Calculated properties

We ran r2SCAN meta-GGA on scandium sulfide (Sc5S7) [C2/m, No. 12] and found that its formation energy is -2.16 eV atom⁻¹.
We ran r2SCAN meta-GGA on intermetallic Zr3Nb5Pd2 [Amm2, No. 38] and found that its formation energy is -0.10 eV atom⁻¹.
We ran r2SCAN+rVV10 on a substitutionally disordered alloy of MoxPt1−xS2 (x = 0.65) [R3m, No. 160] (remark: The cell didn't keep the structure that is given, since its atoms moved up to 1.4 Å from their sites, so its values are those of a distorted form) and found that its formation energy is -0.60 eV atom⁻¹.
When α-bismuth niobate is calculated with r2SCAN, corrected for spin-orbit coupling, the formation energy is -2.23 eV atom⁻¹.
We ran DFT (PBEsol) on In2PtAg [P4/mmm] and found that its formation energy is -0.18 eV atom⁻¹.
When ordered Ba0.5Sr0.5Ge2Sb2 [P2/m, No. 10] is calculated with r2SCAN meta-GGA, the formation energy is -0.32 eV atom⁻¹.
When ordered Cs0.25Na0.75I [Cmmm, No. 65] is calculated with r2SCAN+rVV10, the formation energy is -1.49 eV atom⁻¹.
When Co3Ga2Al2 [R-3m] is calculated with r2SCAN meta-GGA, the formation energy is -0.30 eV atom⁻¹.
We ran r2SCAN meta-GGA on Ba3B12O2 [I4/mmm] and found that its formation energy is -1.03 eV atom⁻¹.
We ran BEEF-vdW on Co5Al6 [Immm] and found that its formation energy is -0.53 eV atom⁻¹.
When intermetallic Y2AuAl [P4/mmm, No. 123] is calculated with r2SCAN meta-GGA, the formation energy is -0.67 eV atom⁻¹.
When ordered CdSiAs1.5P0.5 [C2, No. 5] is calculated with HSE06 hybrid DFT, the formation energy is -0.21 eV atom⁻¹.
We ran r2SCAN meta-GGA on intermetallic Co2CuAl3 [P4/mmm, No. 123] and found that its formation energy is -0.44 eV atom⁻¹.
We ran AM05 on AuBiTe2 [R-3m] (remark: doubtful: it includes the strain energy of another functional's geometry) and found that its formation energy is -0.07 eV atom⁻¹.
We ran r2SCAN meta-GGA on MnCs2I5Br [I4mm, No. 107] and found that its formation energy is -1.29 eV atom⁻¹.
When intermetallic Ca2YAg3 [Cmmm, No. 65] is calculated with r2SCAN meta-GGA, the formation energy is -0.29 eV atom⁻¹.